{"formula": "Ga8InZn6", "sg": "R-3, no. 148", "xc": "r2SCAN meta-GGA", "hyperbolic bandwidth [eV]": 0.00, "interband ε_2 averaged over 800–2500 nm": 107}
{"formula": "Be4ZnTe5", "sg": "R3m, no. 160", "case": "temperature: 300", "xc": "r2SCAN meta-GGA", "c-axis lattice thermal conductivity at 300 K from the Boltzmann transport equation with r2SCAN [W/(m·K)]": 15.59, "increase in κ_L from natural abundance to isotopically pure at 300 K in r2SCAN [%]": 22.6}